Calculated properties

## ordered Li3Sb0.5As0.5 (space group P4/nmm), superlattice with a 2 + 2 repeat
WC results
formation energy: -0.67 eV/atom

## Cr-Pd-Cu compound CrPd6Cu5 (space group Cmmm)
DFT-r2SCAN results
formation energy: -0.13 eV/atom

## magnesium cadmium zinc telluride Mg2CdZnTe4 (space group C2)
PBEsol+D3 results
formation energy: -0.49 eV/atom

## Ag-Mg-Zn compound AgMg3Zn2 (space group Amm2)
DFT-r2SCAN results
formation energy: -0.08 eV/atom